{"formula": "Ba2PdPt", "sg": "#11", "xc": "r2SCAN", "optical absorption per unit volume of a small spherical particle in water between 400 and 700 nm [μm²/μm³]": 16, "optical absorption per unit volume of a small spherical particle in water between 700 and 1350 nm [μm²/μm³]": 6.5}
{"formula": "Sc3TiNi4", "sg": "#123", "xc": "G₀W₀@r²SCAN", "hot-electron lifetime at 2 eV (G0W0) [fs]": 4.6, "inelastic mean free path (IMFP) of 2 eV electrons from G₀W₀ [nm]": 1.1, "inelastic mean free path (IMFP) of 5 eV electrons from G₀W₀ [nm]": 0.38, "inelastic lifetime τ of 2 eV holes in the G0W0 approximation [fs]": 5.6, "G0W0 hole inelastic mean free path at 2 eV [nm]": 0.8}
{"formula": "double perovskite LiNd2OsO6", "xc": "r²SCAN shifted to the HSE06 gap", "remark": "4f levels left out", "calculated E_onset − Eg [eV]": 0.29, "threshold energy for direct absorption of 10 per micrometer [eV]": 2.88, "α_dir(589 nm) [per μm]": 0.00, "ideal solar cell efficiency for a 0.5 μm thick absorber with direct absorption only [%]": 7.7}
{"formula": "PtPd2Ga", "sg": "#123", "xc": "r²SCAN+SOC", "heat of formation [eV per atom]": -0.45}
{"formula": "LuRh4B4", "sg": "#142", "xc": "r2SCAN", "CIELAB lightness": 78, "color coordinate a*": -1, "b* value": 0.00, "C*ab": 1}
{"formula": "WCu3Al4", "sg": "#65", "xc": "PBEsol", "Debye temperature derived from elastic moduli [K]": 421.8}
{"formula": "Au(111) (Fm-3m)/Sr3P2O8(0001) (R-3m) interface", "xc": "r²SCAN+rVV10", "remark": "this method failed a lab check: work of separation", "work of separation per unit area [J/m²]": 0.530}
{"formula": "V2GaC(0001) (P6_3/mmc)/La2Si2O7(001) (P2_1/c) interface", "xc": "r²SCAN+rVV10", "shortest interfacial contact distance [angstrom]": 1.94, "interfacial dipole energy [eV]": 0.931}
{"formula": "ordered Cd0.5Mg0.5S", "sg": "#31", "case": "ε = +2.4% along [001], all other strain components zero", "xc": "PBEsol", "E_strain [meV per atom]": 3.009, "applied uniaxial stress (σ > 0 for tension) [GPa]": 1.694}
{"formula": "BiIrF8", "sg": "#11", "xc": "r²SCAN+rVV10", "net magnetic moment μ [μ_B/atom]": 0.00}
{"formula": "KAgRuF6", "sg": "#149", "case": "point defect H_i^{×}, periodic cell with 27 atoms", "xc": "HSE06", "calculated energy separation between the highest filled and lowest empty states [eV]": 0.114, "total spin magnetic moment of the cell [μB]": 5, "largest local magnetic moment (spin contribution) [μB]": 1.369}
{"formula": "Zn2TiO4", "sg": "#95", "case": "point defect V_Ti", "xc": "r²SCAN with HSE06 band edges", "remark": "further charges may be stable", "unpaired-spin count for q = +3": 1, "unpaired-spin count for q = +2": 0.00, "unpaired-spin count for q = +1": 1, "unpaired-spin count for q = 0": 0.00, "unpaired-spin count for q = -1": 1, "unpaired-spin count for q = -2": 0.00}
{"formula": "MgLaNi2Si2 (11-20) surface", "sg": "#164", "case": "4.1 Å thick film", "xc": "PBEsol", "workfunction [eV]": 3.73}
{"formula": "C11H13N5O5", "sg": "#1", "xc": "r²SCAN+rVV10", "energy above hull (E_hull) [meV per atom]": 180, "cohesive energy per atom [eV per atom]": 4.89, "density [g/cc]": 1.74}
{"formula": "Rh5IrS8", "sg": "#216", "xc": "r2SCAN", "average QTAIM atomic volume of Rh [Å³]": 14.7, "average QTAIM atomic volume of Ir [Å³]": 20.5, "average QTAIM atomic volume of S [Å³]": 17.6}
{"formula": "RuCuAl", "sg": "P4/nmm", "xc": "LDA (VWN)", "DOS within ~0.2 eV of EF [states/eV per atom]": 0.747}
{"formula": "La2TiAu4O2", "sg": "#139", "xc": "r2SCAN", "heat of formation [eV per atom]": -1.69}
{"formula": "BiGaRh2S6", "sg": "#11", "xc": "r²SCAN with spin–orbit coupling", "remark": "The undoped crystal's own electrons and holes change the coefficient by 10 μV/K or more up to 10¹⁸ per cm³ at 600 K and up to 10¹⁹ at 900 K, and the second set's often at heavier doping and lower temperature too. Those values hang on the gap, and on giving electrons and holes the same relaxation time. r2SCAN usually makes a gap too narrow. HSE06 gives these bands a gap of 1.55 eV", "undoped thermopower S at 600 K with relaxation time inversely proportional to the DOS [μV/K]": 180, "undoped thermopower S at 900 K with relaxation time inversely proportional to the DOS [μV/K]": 114}
{"formula": "GdFeNi4 (11-21) surface", "sg": "#187", "xc": "r2SCAN", "workfunction [eV]": 4.07}
{"formula": "GeSiTe3", "sg": "#162", "xc": "r²SCAN+D4", "density [g/cc]": 5.49, "ΔE vs. competing phases [meV per atom]": 15, "density of states at the Fermi level [per eV per atom]": 0.47}
{"formula": "Pd5Pt", "sg": "#123", "xc": "PBEsol", "remark": "without LO-TO splitting", "highest phonon wavenumber at q = 0 (without LO–TO splitting) [cm-1]": 224}
{"formula": "CsLiSbCl6", "sg": "#149", "xc": "r²SCAN+rVV10", "Sb quadrupolar asymmetry parameter ηQ": 0.00, "size of the Sb NMR quadrupolar coupling CQ [MHz]": 4.90, "highest nuclear quadrupole resonance frequency of antimony [MHz]": 1.47, "electric field gradient Vzz at Cl [×10²¹ V/m²]": 17.1, "Cl quadrupolar asymmetry parameter ηQ": 0.16, "size of the Cl NMR quadrupolar coupling CQ [MHz]": 33.8}
{"formula": "CsSe2IO8", "sg": "#12", "xc": "HSE06", "calculated direct band gap [eV]": 3.71, "calculated band gap including spin-orbit coupling [eV]": 3.57, "calculated Eg^dir (with SOC) [eV]": 3.74}
{"formula": "InBr3", "sg": "R-3", "case": "interstitial Cu", "xc": "r²SCAN+rVV10 with HSE06 band edges", "remark": "further charges may be stable", "300 K emission peak width (FWHM) for capture of a CBM electron by the +2 charge state [eV]": 0.42}
{"formula": "Ba2CaRuO6", "sg": "I4/m", "case": "neutral Ca-on-Ba antisite, 30-atom cell", "xc": "HSE06", "remark": "not the ground state", "DOS within ~0.4 eV of EF [states/eV per atom]": 0.029, "spin polarization P close to the Fermi level [%]": 96.25, "total spin magnetic moment of the cell [μB]": 6, "largest local magnetic moment (spin contribution) [μB]": 1.206}
{"formula": "Cu2HfS3 (100) surface", "sg": "#11", "case": "6.0 Å thick film", "xc": "SOGGA", "conduction band minimum below the vacuum level [eV]": 4.06}
{"formula": "Y2Co(SO4)2(TeO3)2", "sg": "P-1", "xc": "HSE06", "calculated direct band gap [eV]": 4.73, "calculated band gap including spin-orbit coupling [eV]": 4.57}
{"formula": "SrO2", "sg": "#15", "xc": "r2SCAN", "vib. free energy (50 K) [meV per atom]": 53, "vib. free energy (100 K) [meV per atom]": 51, "vib. free energy (200 K) [meV per atom]": 39, "vib. free energy (298 K) [meV per atom]": 17, "vib. free energy (600 K) [meV per atom]": -87, "vib. free energy (1000 K) [meV per atom]": -283}
{"formula": "AgTiS2", "sg": "#194", "xc": "r2SCAN", "shortest Ag–S distance [angstrom]": 2.41, "shortest Ti–S distance [angstrom]": 2.43}
{"formula": "Ca6AgIn5", "sg": "#10", "xc": "r2SCAN", "mean Bader charge on calcium atoms [e]": 1.31, "mean Bader charge on silver atoms [e]": -1.27, "mean Bader charge on indium atoms [e]": -1.32}
{"formula": "In2S2Se", "sg": "#109", "xc": "PET-OMat-S (machine-learned potential)", "average volume per atom [Å3/atom]": 32.5}
{"formula": "alpha-Sr2VO4", "sg": "I4/mmm", "case": "(001) surface, ending in O over Sr", "xc": "r2SCAN", "surface energy γ [J/m²]": 0.73}